{"compound": "ZnCo2S4", "space_group": "Fd-3m", "method": "PET-OMat-S (machine-learned potential)", "unit-cell volume [Å³]": 893.5, "number of atoms in the cell": 56, "volume per atom [Å³]": 15.96}
{"compound": "Mg1 Pb2 Se4 Sn1", "space_group": "C2/m", "method": "MACE-MPA-0 (machine-learned potential)", "unit-cell volume (16 atoms) [Å³]": 436.8}
{"compound": "Co1 Fe1 Ni4 Pt3", "space_group": "Cm", "method": "PET-OMat-S (machine-learned potential)", "unit-cell volume (Z = 2) [Å³]": 227.5, "volume per atom [Å³]": 12.64}
{"compound": "K2 Pd1", "space_group": "P6/mmm", "method": "rMS-RPBEl", "unit-cell volume [Å³]": 99.62, "number of formula units Z": 1}
{"compound": "Ag3 Al2 Cu1 Ni2", "space_group": "Pmm2", "method": "DFT (r2SCAN)", "unit-cell volume [Å³]": 111.7, "number of atoms in the cell": 8}
{"compound": "Ti2Co3Ir3", "space_group": "R-3m", "method": "MACE-MPA-0 (machine-learned potential)", "unit-cell volume (hexagonal axes) [Å³]": 320.3, "number of atoms in the cell": 24}
{"compound": "As1 Mg1 P1 Sn1", "space_group": "Cc", "method": "hybrid DFT (HSE06)", "unit-cell volume (Z = 4) [Å³]": 420.0, "volume per atom [Å³]": 26.25}
{"compound": "O5 Pb2 Ti2", "space_group": "Pmmm", "method": "DFT (r2SCAN)", "unit-cell volume [Å³]": 121.8, "number of atoms in the cell": 9}
{"compound": "Hf2 Pd1", "space_group": "Fm-3m", "method": "DFT-PBE", "unit-cell volume (Z = 4) [Å³]": 268.9, "volume per atom [Å³]": 22.41}
{"compound": "Ga3 Y1", "space_group": "P63/mmc", "method": "PET-MAD-S 1.6 (machine-learned potential)", "unit-cell volume (8 atoms) [Å³]": 154.6}
{"compound": "Al5 F18 Mn1", "space_group": "P-1", "method": "r²SCAN0", "unit-cell volume [Å³]": 276.5, "number of formula units Z": 1}
{"compound": "Fe1 V1", "space_group": "Fd-3m", "method": "DFT (r2SCAN)", "unit-cell volume [Å³]": 196.3, "number of atoms in the cell": 16, "volume per atom [Å³]": 12.27}